Computed values

Within PBEsol, RuC$_{2}$ (Pmmn) is found to have a cell volume V (Z = 2) of 55.42 Å³ and a volume per atom of 9.237 Å³.

Within r2SCAN, Sr5In2Bi (I4/mcm) is found to have a cell volume (Z = 4) of 1239 Å³.

Within r2SCAN, Pd2CuGa (P4/mmm) is found to have a unit cell volume of 54.99 Å³ and a number of formula units Z of 1.

RuPaCrO$_{6}$ (P$\bar{3}$1c) was studied in r2SCAN+U, where its unit cell volume equals 207.0 Å³, its number of atoms in the cell equals 18 and its volume per atom equals 11.50 Å³.

Within r2SCAN, ordered Hf$_{0.75}$Ti$_{0.25}$N (R$\bar{3}$m) is found to have a volume of the unit cell (hexagonal axes, 24 atoms) of 266.4 Å³.

Within r2SCAN+rVV10, ZnO (P6$_{3}$/mmc) is found to have a volume of the conventional unit cell (4 atoms) of 54.14 Å³.

Within r2SCAN, Ti$_{3}$W$_{6}$AlTa$_{2}$ (Imm2) is found to have a conventional cell volume of 391.6 Å³, a number of atoms in the cell of 24 and a volume per atom of 16.32 Å³.

Within r2SCAN, MoW$_{2}$Ta$_{3}$ (P4/mmm) is found to have a unit cell volume (6 atoms) of 100.7 Å³.

La$_{3}$SiBi$_{2}$ (Cmcm) was studied in r2SCAN, where its conventional cell volume (Z = 4) equals 813.4 Å³.

Ge3Hg3Se5Te (C2/m) was studied in MACE-MPA-0 (machine-learned potential), where its unit cell volume (24 atoms) equals 589.8 Å³.

K3Cr2P3S12 (P21/c) was studied in vdW-DF2, where its cell volume V equals 2234 Å³ and its number of atoms in the cell equals 80.

NiBi$_{2}$O$_{4}$ (P4$_{2}$/mbc) was studied in r2SCAN, where its cell volume (Z = 4) equals 440.7 Å³ and its volume per atom equals 15.74 Å³.